[DFT (r2SCAN)] CdCa2P2 (Cmc2_1), elements: metals: formation energy of the most stable exchange antisite pair = 1.85 eV
[DFT (r2SCAN)] cubic antiperovskite BiCa3N, elements: metals: formation energy of the most stable exchange antisite pair = 8.10 eV
[DFT (r2SCAN)] AlBa3N3 (P6_3/m), elements: metals: formation energy of the most stable exchange antisite pair = 3.28 eV